compound & space group & system & method & theoretical band gap [eV] & experiment \\
\hline
SnZrO$_{3}$ & #160 & - & HSE06@PBE & 3.70 & - \\
CHPO & Pmn21 & - & r²SCAN & 3.36 & - \\
Li$_{4}$LaGe$_{2}$ & #166 & - & r²SCAN & 0.00 & - \\
In$_{2}$GaN$_{3}$ & #164 & - & HSE06 & 1.59 & - \\
geikielite (magnesium titanate) & #148 & - & r²SCAN & 3.98 & band gap 3.7 eV (298 K) \\
lithium cyanamide & #139 & - & GW (G0W0@PBE) & 5.84 & - \\
Al$_{3}$PAs$_{2}$ & #119 & - & PBE & 1.45 & - \\
LiAlSiS$_{4}$ & #82 & - & HSE06 & 4.23 & - \\
cubic sodium thioantimonate & - & - & HSE06 & 3.10 & - \\
RbCuMn$_{3}$S$_{4}$ & #10 & - & r²SCAN & 0.00 & - \\
LaOsBH & #129 & - & r²SCAN & 0.00 & - \\
tetragonal platinum(II) sulfide & - & biaxial ε$_{∥}$ = -2%, (001) plane & LDA & 0.35 & unstrained PtS (P42/mmc): band gap 0.64 eV (thermal gap) \\
ordered Al$_{0.5}$Ga$_{0.5}$P$_{0.5}$As$_{0.5}$ & #160 & - & GW (G0W0@PBEsol) & 1.88 & - \\
lithium oxalate & #2 & - & HSE06 & 5.12 & - \\
LiCuF$_{6}$ & #225 & non-spin-polarized & r²SCAN & 0.58 & - \\
Li$_{11}$Si$_{6}$As$_{5}$Te$_{22}$ & #5 & - & HSE06 & 0.87 & - \\